{"compound": "CaMg2Sb2", "space_group": "P-3m1, #164", "method": "HSE06+SOC", "undoped conductivity over relaxation time (a, 600 K) [×10¹⁸ per Ω m s]": 9.9e-05, "undoped conductivity over relaxation time (a, 900 K) [×10¹⁸ per Ω m s]": 0.0080, "undoped conductivity over relaxation time (c, 600 K) [×10¹⁸ per Ω m s]": 8.2e-05, "undoped conductivity over relaxation time (c, 900 K) [×10¹⁸ per Ω m s]": 0.0056}
{"compound": "SrCaMgSbP", "space_group": "Cmc21", "method": "HSE06+SOC", "undoped conductivity over relaxation time (900 K) [×10¹⁸ per Ω m s]": 0.0011}
{"compound": "Bi3InSn2Se8", "space_group": "C2/m, #12", "method": "HSE06+SOC", "undoped conductivity over relaxation time (third, 300 K) [×10¹⁸ per Ω m s]": 0.094, "undoped conductivity over relaxation time (third, 600 K) [×10¹⁸ per Ω m s]": 0.36, "undoped conductivity over relaxation time (third, 900 K) [×10¹⁸ per Ω m s]": 0.59}
{"compound": "BaCu2P4", "space_group": "Fddd, #70", "method": "HSE06+SOC", "undoped conductivity over relaxation time (c, 300 K) [×10¹⁸ per Ω m s]": 13, "undoped conductivity over relaxation time (c, 600 K) [×10¹⁸ per Ω m s]": 15, "undoped conductivity over relaxation time (c, 900 K) [×10¹⁸ per Ω m s]": 18}
{"compound": "epsilon-InSe", "method": "HSE06+SOC", "undoped conductivity over relaxation time (a, 600 K) [×10¹⁸ per Ω m s]": 3.9e-05, "undoped conductivity over relaxation time (a, 900 K) [×10¹⁸ per Ω m s]": 0.0028, "undoped conductivity over relaxation time (c, 600 K) [×10¹⁸ per Ω m s]": 8.3e-05, "undoped conductivity over relaxation time (c, 900 K) [×10¹⁸ per Ω m s]": 0.0054}
{"compound": "Sr8Sb4OF2", "space_group": "I4/mmm, #139", "method": "r2SCAN+SOC", "undoped conductivity over relaxation time (600 K) [×10¹⁸ per Ω m s]": 4.7e-05, "undoped conductivity over relaxation time (900 K) [×10¹⁸ per Ω m s]": 0.0037}
{"compound": "NdCuOTe", "space_group": "P4/nmm", "method": "r2SCAN+SOC", "undoped conductivity over relaxation time (900 K) [×10¹⁸ per Ω m s]": 0.0013}